First-principles data

PET-OMAD-S (machine-learned potential) run on TaVGe₂Si₂ in Cm finished: unit cell volume (Z = 2) = 171.8 Å³, volume per atom = 14.32 Å³
r2SCAN run on MgBeH₄ in Cmcm finished: unit cell volume (24 atoms) = 213.1 Å³
r2SCAN run on RbSrThF₇ in P2₁/m finished: unit cell volume (Z = 2) = 336.4 Å³
MACE-MPA-0 (machine-learned potential) run on FePt₃ in I4/mmm finished: unit cell volume = 119.4 Å³, number of formula units Z = 2
r2SCAN+rVV10 run on Ca₃Fe₂O₅Br₂ in Imm2 finished: unit cell volume = 372.2 Å³, number of formula units Z = 2
r2SCAN run on La₄Au₃Al in Pmm2 finished: unit cell volume (8 atoms) = 224.9 Å³
PBEsol run on InGaPSb in R3m finished: unit cell volume (hexagonal axes) = 648.5 Å³, number of formula units Z = 6
r2SCAN run on Ag2HfS3 in C2/c finished: unit cell volume (24 atoms) = 477.4 Å³
LDA run on Ca₂LaY in P4mm finished: unit cell volume (Z = 1) = 137.3 Å³
r2SCAN+rVV10 run on RhCo₂Pt in I4̄m2 finished: unit cell volume (Z = 2) = 103.0 Å³
HSE06+D3 run on solid hydrogen peroxide (HO) in P4₁2₁2 finished: unit cell volume = 123.7 Å³, number of formula units Z = 8
PET-OMat-S (machine-learned potential) run on NaAgCl₂ in R3̄m finished: unit cell volume (hexagonal axes, Z = 3) = 271.3 Å³
HISS+SOC run on TaIrGe in P6̄m2 finished: unit cell volume (3 atoms) = 45.13 Å³
r2SCAN+rVV10 run on Nb₄H₃Se₂S₆ in P6₃/mmc finished: unit cell volume (30 atoms) = 496.2 Å³, volume per atom = 16.54 Å³
HSEsol run on Mg8Cd7Zn16SnTe32 in P-42m finished: unit cell volume = 1979 Å³, number of atoms in the cell = 64, volume per atom = 30.92 Å³
r2SCAN run on Li2ZrSb2 in P-3m1 finished: unit cell volume = 115.3 Å³, number of formula units Z = 1